First-principles data

Calculations on orthorhombic B2 Mo1 Sc1 in Amm2, no. 38 with r2SCAN yield a ħω_p (intraband, unscreened) of 4.44 eV, a smallest principal value of unscreened ħω_p of 2.55 eV, a lowest bulk plasmon energy of 20.89 eV, a percentage of solar radiation absorbed by an opaque slab of 50 %, a visible light transmission (VLT) through a 10 nm film of 25 % and a width of the hyperbolic region of 0.61 eV.